| Crystal | Symmetry | experiment | Theory | Remark | Result |
|---|---|---|---|---|---|
| P6/mmm VB2(10-11) on R-3c AlF3(11-20) | - | - | r²SCAN+rVV10 with HSE06 band edges | this method failed a lab check: a barrier's change between two metals on one substrate | n-type SBH 2.61 eV; p-type SBH 8.14 eV |
| F₈KNpRb₂ | I4̄m2, no. 119 | - | r²SCAN | - | atomic volume 18.4 Å3/atom |
| Ba₆SSe₃Te₂ | C2/m, no. 12 | - | r²SCAN+rVV10 | - | square root of the per-axis mean-square displacement (MSD) of Ba at 298 K 0.108 Å; square root of the per-axis mean-square displacement (MSD) of Te at 298 K 0.105 Å; square root of the per-axis mean-square displacement (MSD) of Se at 298 K 0.110 Å; square root of the per-axis mean-square displacement (MSD) of S at 298 K 0.117 Å |
| X2-lutetium monosilicate | - | density 7.4 g/cm³ | r²SCAN | - | density ρ 7.42 g/cm^3; decomposition energy ΔE_d (compound minus competing phases) -10 meV atom⁻¹; cohesive energy of the solid 7.06 eV atom⁻¹ |